compound; symmetry; system; method; remark; result; experiment
V2PdN; P63/mmc; -; r2SCAN+DMFT at 600 K with a fixed double counting; -; "relative DMFT spectral weight of the magnetic ions at the poorer gap edge (taken as 0 for no gap or a gap set by a wide band) 0.00 %; electronic heat capacity coefficient by DMFT 6.96 mJ/(mol K²)"; -
tetragonal Al2HfS5; I-4m2; -; PET-MAD, harmonic, on a structure that the potential relaxed and DFT didn't; -; "upper-to-lower edge frequency ratio of the lowest phonon band gap (machine-learning potential, 1 if no gap) 1; EZP (ML potential) 46.7 meV per atom; vibrational entropy at 298 K from a machine-learning potential 200.8 J/(mol K)"; -
monoclinic Ca2Pd2Zn; C2/c; -; r2SCAN; -; "energy above the ground-state hull 9 meV per atom; cohesive energy (E_coh) 3.46 eV/atom; N(EF) 0.42 per eV per atom; unrenormalised electronic heat capacity coefficient 5.00 mJ/(mol K²); calculated density 5.59 g/cm3"; -
cubic TaW; Fd-3m; -; r2SCAN; -; "energy above the ground-state hull 39 meV per atom; cohesive energy (E_coh) 8.03 eV/atom; N(EF) 0.73 per eV per atom; unrenormalised electronic heat capacity coefficient 3.44 mJ/(mol K²); calculated density 18.07 g/cm3; formation energy with SOC -0.065 eV/atom"; -
AuCd-type NbPt; -; +3.6% shear deformation between [010] and [001]; PBEsol+DMFT; -; Sommerfeld constant 4.126 mJ/(mol K²); -
tetragonal LaRuCoAs2; I-4m2; -; PBEsol+DMFT; -; Sommerfeld constant 6.170 mJ/(mol K²); -
monoclinic TaV2S3Se3; Cm; in the unit cell of TaMo2S3Se3; PBEsol+DMFT; -; Sommerfeld constant 36.747 mJ/(mol K²); -
tetragonal Nb4CoSi; P4/mcc; -; PBEsol+DMFT at 600 K with a fixed double counting; -; "relative DMFT spectral weight of the magnetic ions at the poorer gap edge (taken as 0 for no gap or a gap set by a wide band) 0.00 %; electronic heat capacity coefficient by DMFT 14.94 mJ/(mol K²)"; -
VCo5; Cmmm; -; PBEsol+DMFT; -; Sommerfeld constant 41.802 mJ/(mol K²); -
tetragonal Ti2PdZn; I4/mmm; -; PBEsol+DMFT; -; Sommerfeld constant 13.204 mJ/(mol K²); -
amorphous Sn0.42Ga0.38Zn0.2O1.61; -; -; r2SCAN+rVV10; a learned potential made the glass; "vibrational entropy S_vib at 300 K 2.39 k_B per atom; zero point energy EZP 68.1 meV per atom"; -
tetragonal Hf4CN; I4_1md; -; r2SCAN; -; "energy above the ground-state hull 38 meV per atom; cohesive energy (E_coh) 7.35 eV/atom; N(EF) 0.42 per eV per atom; unrenormalised electronic heat capacity coefficient 6.00 mJ/(mol K²); calculated density 12.95 g/cm3; formation energy with SOC -1.044 eV/atom"; -
hexagonal FeNiP; P-62m; -; PBEsol+DMFT; -; Sommerfeld constant 33.78 mJ/(mol K²); -
MgGaAlO4; P4122; -; r2SCAN; -; "heat capacity at 50 K and constant volume 5.6 J/(mol K); heat capacity at 100 K and constant volume 28.7 J/(mol K); heat capacity at 200 K and constant volume 84.0 J/(mol K); heat capacity at 298 K and constant volume 119.7 J/(mol K); heat capacity at 600 K and constant volume 157.5 J/(mol K); heat capacity at 1000 K and constant volume 168.0 J/(mol K)"; -
orthorhombic TiPdAu2; Pmmn; (1 0 0) surface plane, thickness t = 9.4 Å; PBEsol+DMFT; -; Sommerfeld constant 9.960 mJ/(mol K²); -
monoclinic Sc6PtAl3; P2_1/m; -; r2SCAN; -; "energy above the ground-state hull 65 meV per atom; cohesive energy (E_coh) 4.62 eV/atom; N(EF) 0.78 per eV per atom; unrenormalised electronic heat capacity coefficient 18.3 mJ/(mol K²); calculated density 4.53 g/cm3; formation energy with SOC -0.550 eV/atom"; -
orthorhombic NbRhAs2; Pnma; -; r2SCAN; -; "energy above the ground-state hull 15 meV per atom; cohesive energy (E_coh) 5.06 eV/atom; N(EF) 0.43 per eV per atom; unrenormalised electronic heat capacity coefficient 4.04 mJ/(mol K²); calculated density 8.80 g/cm3"; -
orthorhombic ScRu; Imma; -; r2SCAN; -; "energy above the ground-state hull 97 meV per atom; cohesive energy (E_coh) 5.62 eV/atom; N(EF) 0.53 per eV per atom; unrenormalised electronic heat capacity coefficient 2.48 mJ/(mol K²); calculated density 7.30 g/cm3"; ScRu (B2, Pm-3m): density = 7.4 g/cm³
monoclinic CaYCo2Ge2; C2/m; -; PBEsol+DMFT; -; Sommerfeld constant 14.694 mJ/(mol K²); -
rhombohedral SrLa3Pt8; R3m; -; r2SCAN; -; "energy above the ground-state hull 2 meV per atom; cohesive energy (E_coh) 6.03 eV/atom; N(EF) 0.52 per eV per atom; unrenormalised electronic heat capacity coefficient 14.9 mJ/(mol K²); calculated density 14.34 g/cm3; formation energy with SOC -1.083 eV/atom"; -
Hf5PtZn4; P4/mmm; -; r2SCAN; -; "energy above the ground-state hull 55 meV per atom; cohesive energy (E_coh) 4.72 eV/atom; N(EF) 0.50 per eV per atom; unrenormalised electronic heat capacity coefficient 11.9 mJ/(mol K²); calculated density 12.61 g/cm3; formation energy with SOC -0.386 eV/atom"; -
rhombohedral Sc2Zr2Rh3; R-3m; -; r2SCAN; -; "energy above the ground-state hull 58 meV per atom; cohesive energy (E_coh) 5.92 eV/atom; N(EF) 0.49 per eV per atom; unrenormalised electronic heat capacity coefficient 8.05 mJ/(mol K²); calculated density 7.18 g/cm3"; -
tetragonal Sr10TiRu4O20; I4/mmm; -; r2SCAN; -; "energy above the ground-state hull 5 meV per atom; cohesive energy (E_coh) 5.54 eV/atom; N(EF) 0.18 per eV per atom; unrenormalised electronic heat capacity coefficient 14.3 mJ/(mol K²); calculated density 5.71 g/cm3"; -
monoclinic AgAu7In2Sb2; C2/m; -; r2SCAN; -; "energy above the ground-state hull 79 meV per atom; cohesive energy (E_coh) 3.11 eV/atom; N(EF) 0.34 per eV per atom; unrenormalised electronic heat capacity coefficient 9.7 mJ/(mol K²); calculated density 12.5 g/cm3; formation energy with SOC -0.055 eV/atom"; -
orthorhombic Ca2RhCu2; Immm; -; r2SCAN; -; "energy above the ground-state hull 30 meV per atom; cohesive energy (E_coh) 3.73 eV/atom; N(EF) 0.43 per eV per atom; unrenormalised electronic heat capacity coefficient 5.10 mJ/(mol K²); calculated density 5.29 g/cm3"; -
CaYPtZn; Amm2; -; r2SCAN; -; "energy above the ground-state hull 43 meV per atom; cohesive energy (E_coh) 4.12 eV/atom; N(EF) 0.60 per eV per atom; unrenormalised electronic heat capacity coefficient 5.68 mJ/(mol K²); calculated density 6.93 g/cm3; formation energy with SOC -0.764 eV/atom"; -
BaPt4Ge4; I4/m; -; r2SCAN; -; "energy above the ground-state hull 23 meV per atom; cohesive energy (E_coh) 5.13 eV/atom; N(EF) 0.29 per eV per atom; unrenormalised electronic heat capacity coefficient 6.21 mJ/(mol K²); calculated density 11.02 g/cm3; formation energy with SOC -0.626 eV/atom"; -
orthorhombic ScNiC2; Amm2; -; PBEsol; -; "lowest zone-centre optic mode frequency (negative when imaginary) 221.9 1/cm; directionally averaged linear coefficient of thermal expansion (CTE) at 300 K 8.150 ×10⁻⁶ K⁻¹; mean Gruneisen parameter ⟨γ⟩ (300 K) 1.400; heat capacity Cp at 300 K 74.52 J/(mol K); entropy (298.15 K) 70.84 J/(mol K)"; -
tetragonal NiZn8; I4/mmm; -; PBEsol+DMFT; -; Sommerfeld constant 6.219 mJ/(mol K²); -
tetragonal HfFe4Al8; I4/mmm; under 5 GPa; PBEsol+DMFT; -; Sommerfeld constant 133.1 mJ/(mol K²); -
tetragonal LaRh2PtB; P4/mmm; -; r2SCAN; -; "energy above the ground-state hull 44 meV per atom; cohesive energy (E_coh) 6.14 eV/atom; N(EF) 0.13 per eV per atom; unrenormalised electronic heat capacity coefficient 1.50 mJ/(mol K²); calculated density 11.52 g/cm3; formation energy with SOC -0.786 eV/atom"; -
ZrCr2B4; Immm; -; PBEsol+DMFT; -; Sommerfeld constant 16.751 mJ/(mol K²); -